DFT results

Ba2PtAg2 (C2/m) / r2SCAN meta-GGA / imaginary part of the interband dielectric function at 3 eV 8.4 / imaginary part of the interband dielectric function at 5 eV 3.5
LiLa₄AuO₈ (Cmmm), electrons / HSE06 with spin–orbit coupling / thermoelectric power at 300 K and a carrier density of 1e+18 cm⁻³ -597 μV K⁻¹ / thermoelectric power at 300 K and a carrier density of 1e+19 cm⁻³ -399 μV K⁻¹ / thermoelectric power at 300 K and a carrier density of 1e+20 cm⁻³ -201 μV K⁻¹ / thermoelectric power at 300 K and a carrier density of 1e+21 cm⁻³ -39 μV K⁻¹
Ag2SnTe3 (Cmc21), electrons / HSE06 with spin–orbit coupling / thermoelectric power at 600 K and a carrier density of 1e+18 cm⁻³ -286 μV K⁻¹ / thermoelectric power at 600 K and a carrier density of 1e+19 cm⁻³ -166 μV K⁻¹ / thermoelectric power at 600 K and a carrier density of 1e+20 cm⁻³ -137 μV K⁻¹ / thermoelectric power at 600 K and a carrier density of 1e+21 cm⁻³ -60 μV K⁻¹
YPd₄Sn₆ (I-42m) / r2SCAN meta-GGA / imaginary part of the interband dielectric function at 0.5 eV 80 / imaginary part of the interband dielectric function at 0.75 eV 57 / imaginary part of the interband dielectric function at 1 eV 29 / imaginary part of the interband dielectric function at 1.25 eV 19 / imaginary part of the interband dielectric function at 1.5 eV 19 / imaginary part of the interband dielectric function at 2 eV 20
PtPHS (Pc), (101) slab / r2SCAN meta-GGA (remark: may be polar) / surface formation energy 0.73 J/m²
BiCu3O2(SeO3)2Br (Pmmn) / HSE06 hybrid DFT / calculated energy band gap of an isolated layer 2.84 eV
Ti₂AuNiCu₂In₂ (P-4m2) / optPBE-vdW / V/N 16.1 Å3/atom
Pt₂NiCo₃ (C2/m) / DFT (PBEsol) / magnetic moment 1.10 Bohr magnetons per atom
CrUSe₃ (Pnma) / r2SCAN meta-GGA / Pugh's ratio B/G 2.19 / longitudinal sound velocity v_L 3.86 km/s / shear-wave speed c_s 2.06 km/s / v_m 2.30 km/s / Debye temp. 242 K / minimum phonon thermal conductivity 0.55 W m⁻¹ K⁻¹
LuTaSe4 (P2/c), +3.6% shear strain between [001] and [010] / HSE06 hybrid DFT / electron band mass 1.14 mₑ
HfNiSi (Pnma), electrons / HSE06 with spin–orbit coupling / thermoelectric power at 300 K and a carrier density of 1e+18 cm⁻³ -30 μV K⁻¹ / thermoelectric power at 300 K and a carrier density of 1e+19 cm⁻³ -30 μV K⁻¹ / thermoelectric power at 300 K and a carrier density of 1e+20 cm⁻³ -29 μV K⁻¹ / thermoelectric power at 300 K and a carrier density of 1e+21 cm⁻³ -46 μV K⁻¹
La₂NiN₂ (I4/mmm) / r2SCAN meta-GGA / bulk modulus B_0 118 GPa